Simulation summary

[r2SCAN] Rh4Zn3Si in I4/mmm: density of states at the Fermi level = 0.27 per eV per atom
[r2SCAN] tetragonal LaCoPdAs2 in P4/nmm: density of states at the Fermi level = 0.40 per eV per atom
[r2SCAN] LaRu2B6 in Immm: density of states at the Fermi level = 0.33 per eV per atom
[r2SCAN] tetragonal Sr2RhZn3Ge4 in P-4m2: density of states at the Fermi level = 0.46 per eV per atom